Calculated properties

With PET-OMat-S (machine-learned potential), we obtain for B20 RuGe (uniaxial strain ε = -2% along [001]) a lowest optical-branch frequency at the BZ center (negative for an imaginary mode) of 100.4 cm-1.

With r2SCAN, we obtain for monoclinic VPd2Pt8 (space group C2/m) a cell volume per atom of 15 Å^3/atom.

With r2SCAN+rVV10, we obtain for Ta18.7Y11.9Hf1.6O67.8 glass (remark: a learned potential made the glass) a density of 7.17 g cm⁻³.

With DD-RSH-CAM, we obtain for C_Sb in rhombohedral CdGa4Sb4Se (space group R3m) (at (0, 0, 0.75), Wyckoff 3a) a (-/0) charge transition level above the VBM of 0.03 eV and a (-/0) charge transition level below the CBM of 0.88 eV.